DFT results

When Ti4GeC3 MAX phase is calculated with r2SCAN, the cell volume V (16 atoms) is 187.8 Å³ and the volume per atom is 11.74 Å³.
We ran r2SCAN on trigonal Pt2Al3 in P-3m1 and found that its unit cell volume is 79.70 Å³ and its number of atoms in the cell is 5.
We ran r2SCAN on tetragonal CdZnGa2 in P4_2/mnm and found that its unit cell volume (16 atoms) is 324.3 Å³ and its volume per atom is 20.27 Å³.
When WRh3Al4 in Pmmm is calculated with r2SCAN, the unit cell volume (8 atoms) is 109.6 Å³.
We ran GFN1-xTB (tight binding) on Cu3AuCl4 in I4/mmm and found that its unit cell volume (Z = 2) is 290.6 Å³.
When tetragonal MoWSe6 in P4/n is calculated with MS0, the unit cell volume is 489.5 Å³ and the number of formula units Z is 2.
We ran r2SCAN on Ru3SnGeS2 in R-3m and found that its unit-cell volume (hexagonal axes, Z = 3) is 352.4 Å³.
We ran LDA on ZrS2 in P63mc and found that its volume of the unit cell is 129.0 Å³, its number of formula units Z is 2 and its volume per atom is 21.49 Å³.
We ran rev-vdW-DF2 on PbTiS3 in R3m and found that its volume of the conventional unit cell (hexagonal axes) is 331.0 Å³ and its number of atoms in the cell is 15.
We ran GFN1-xTB (tight binding) on trigonal Sn4SiGe3 in P3m1 and found that its unit cell volume is 226.1 Å³, its number of formula units Z is 1 and its volume per atom is 28.27 Å³.
We ran rigid-ion Morse (force field) on orthorhombic TiSnO4 in Cmmm and found that its unit cell volume is 134.4 Å³ and its number of atoms in the cell is 12.
We ran r2SCAN on NiAs-type PtPb and found that its unit cell volume is 89.53 Å³ and its number of formula units Z is 2.
We ran r2SCAN on triclinic Rb3NbO2(O2)2 in P1 and found that its conventional cell volume is 387.8 Å³ and its number of atoms in the cell is 20.
When monoclinic Sc2Pd5PtSi in Cm is calculated with SevenNet-l3i5 (machine-learned potential), the cell volume V is 302.9 Å³ and the number of atoms in the cell is 18.
We ran PBEsol on orthorhombic Ta5WN6 in Pmm2 and found that its unit cell volume (12 atoms) is 126.5 Å³.
When CsRb2KAu2Bi2 in Pm is calculated with PBEsol, the volume of the unit cell is 306.1 Å³ and the number of formula units Z is 1.
We ran SevenNet-l3i5 (machine-learned potential) on orthorhombic TiMoNiGa5 in Pmm2 and found that its unit-cell volume (8 atoms) is 119.0 Å³.
We ran r2SCAN on MgCdHg2Te4 in Cm and found that its unit cell volume (16 atoms) is 559.9 Å³.
When monoclinic Sr4ZnCdAs4 in Cm is calculated with vdW-DF2, the volume of the conventional unit cell is 615.1 Å³ and the number of formula units Z is 2.
When Sm2Mo2O7 in I41/a is calculated with r²SCAN+U, the volume of the unit cell is 567.2 Å³ and the number of formula units Z is 4.
We ran PBE on orthorhombic Ti2SiGe in Pmmm and found that its cell volume V is 61.96 Å³ and its number of atoms in the cell is 4.
When inverse perovskite barium lithium fluoride is calculated with r2SCAN, the unit-cell volume (5 atoms) is 63.10 Å³.
We ran PBEsol on tetragonal In3P2As in I-4m2 and found that its cell volume (Z = 2) is 315.8 Å³.
We ran PET-OMat-S (machine-learned potential) on TmSeO3Cl in Pnma and found that its unit-cell volume (Z = 4) is 445.1 Å³ and its volume per atom is 18.55 Å³.
When orthorhombic Li2MgTiO4 in Pmn2_1 is calculated with r2SCAN, the cell volume V is 177.0 Å³, the number of atoms in the cell is 16 and the volume per atom is 11.06 Å³.
We ran r²SCAN+D3(BJ)-ATM on β′-AgZn and found that its unit-cell volume is 30.65 Å³, its number of atoms in the cell is 2 and its volume per atom is 15.33 Å³.
When triclinic Li4Ni3Ti3Sn2O16 in P1 is calculated with r²SCAN+U, the unit cell volume is 288.1 Å³ and the number of formula units Z is 1.
When Cd4HgSSe4 in R3m is calculated with PBE, the unit cell volume (hexagonal axes) is 862.1 Å³, the number of formula units Z is 3 and the volume per atom is 28.74 Å³.
When rhombohedral Mg2Zn3O5 in R3m is calculated with PBEsol, the cell volume V (hexagonal axes) is 356.1 Å³ and the number of formula units Z is 3.
We ran PET-MAD-S 1.6 (machine-learned potential) on Cd2HgSTe2 in Imm2 and found that its unit cell volume is 382.8 Å³ and its number of atoms in the cell is 12.
When monoclinic Ga2B2AsPSb2 in Pm is calculated with PBE, the cell volume V (Z = 1) is 163.3 Å³.
When rhombohedral Ba2SBr2 in R-3m is calculated with rev-vdW-DF2, the volume of the conventional unit cell (hexagonal axes, 15 atoms) is 560.8 Å³.